DFT results

CdZn4Te4S in Imm2; r²SCAN+rVV10; mean electron effective mass: 0.13 m_e